{"formula": "Mg6Bi2AsN", "sg": "Fm-3m", "xc": "r2SCAN shifted to the HSE06 gap", "n(0)": 3.93, "ion-clamped dielectric constant": 15.4, "index of refraction at 589 nm": 4.82, "E_onset (direct absorption, α = 1/μm) [eV]": 0.86, "calculated absorption onset relative to the band gap [eV]": 0.11, "E_onset (direct absorption, α = 10/μm) [eV]": 1.71}
{"formula": "Ni3Sn4 on c-BN(001)", "xc": "r2SCAN with HSE06 band edges", "remark": "this method failed its lab check", "Schottky barrier to the conduction band [eV]": 3.26, "Schottky barrier to the valence band [eV]": 2.52}
{"formula": "CaCuN", "sg": "P4_2/mmc", "case": "lanthanum replacing calcium, under the most favorable growth conditions for the defect", "xc": "r2SCAN with HSE06 band edges", "remark": "further charges may be stable", "formation energy at the VBM for charge state +1 [eV]": -0.49, "formation energy at the VBM for charge state 0 [eV]": 0.88}
{"formula": "SeTe3", "sg": "Cmmm", "xc": "r2SCAN+rVV10", "average Bader charge of Te [e]": 0.11, "average Bader charge of Se [e]": -0.33}